Computed values

Q: What does HSE06 hybrid DFT give for the Fe 2p3/2 core level of grattarolaite (Fe3O3(PO4)) (R3m)?
A: The VBM-referenced binding energy (BE) is 706.92 eV.

Task: estimate the r2SCAN meta-GGA result for GaZnCu2Sc4 (R-3m, no. 166).
Answer: interband contribution to ε2 at 0.5 eV 26, interband contribution to ε2 at 0.75 eV 8.9, interband contribution to ε2 at 1 eV 6.3, interband contribution to ε2 at 1.25 eV 10, interband contribution to ε2 at 1.5 eV 13 and interband contribution to ε2 at 2 eV 13

Q: What does r2SCAN+rVV10 and r2SCAN give for ordered Mg0.25Cd0.75S (P-43m, no. 215)?
A: The average LO phonon energy is 38 meV.

Q: What does r2SCAN+D3(BJ) give for a sheet of TaPtS2Se2 (Cm) (2 layers)?
A: The cleaving energy is 0.46 J m⁻².

Task: estimate the r2SCAN+U+rVV10 result for iron oxychloride (Pmmn, no. 59).
Answer: energy above the hull (EAH) 1 meV atom⁻¹ and ρ 3.62 g/cc
Measurements on it find a density of 3.606 g/cm³ (single crystal, X-ray density).

Q: What does HSE06 + SOC give for holes in C6H16N2O10Te2V2 (P-1)?
A: The maximum PF/τ at room temperature is 7.0 ×10¹⁰ W/(m K² s), the maximum PF/τ at 600 K is 11 ×10¹⁰ W/(m K² s) and the maximum PF/τ at 900 K is 13 ×10¹⁰ W/(m K² s).

Q: What does r2SCAN+rVV10 give for C26H10F2N4Se2 (P-1)?
A: The occupation n_2p per C atom is 2.6, the centroid of the occupied C 2p PDOS (E_VBM = 0) is -5.42 eV, the occupation n_1s per H atom is 0.7, the centroid of the occupied H 1s PDOS (E_VBM = 0) is -6.21 eV, the occupation n_2p per N atom is 3.5 and the centroid of the occupied N 2p PDOS (E_VBM = 0) is -4.01 eV.

Q: What does r2SCAN meta-GGA give for WLaB4 (Pbam, no. 55)?
A: The hole effective mass along [001] is 0.23 m₀, the a-axis hole mass mh,a is 0.61 m₀ and the effective hole mass parallel to b is 7.4 m₀.

Q: What does r2SCAN+rVV10 give for C9H4MnN2O4 (P21/c, no. 14)?
A: The mean-field ordering temperature is 44 K, the Curie-Weiss temperature θCW is -44 K, the spin-wave bandwidth is 4.5 meV and the maximum spin wave speed c_max is 2.0 km/s.

Task: estimate the r2SCAN meta-GGA result for lithium cuprate (Immm, no. 71) (300 K).
Answer: lattice thermal conductivity 26 W/m·K, phonon thermal conductivity of the isotopically pure crystal 27 W/m·K, lattice thermal conductivity of a polycrystal with 100 nm grains 16 W/m·K, thermal diffusivity of the lattice 8.3 mm²/s, constant-volume volumetric heat capacity ρc_v 3.15 MJ/(m³ K) and heat-capacity-weighted anharmonic linewidth (% of frequency) 1.4

Task: estimate the r2SCAN meta-GGA result for Cr2V3 (105) (I4/mmm, no. 139).
Answer: surface energy γ 2.75 J m⁻²

Q: What does r2SCAN shifted to the HSE06 gap give for K3Ge2Nb3O13 (P-62m)?
A: The threshold energy for direct absorption of 1 per micrometer is 4.45 eV, the theoretical absorption edge offset above Eg is 0.49 eV, the threshold energy for direct absorption of 10 per micrometer is 4.56 eV, the direct-transition absorption coefficient α(589 nm) is 0.00 per μm and the η_max of an ideal 0.5 μm thick solar cell (direct transitions only) is 0.0 %.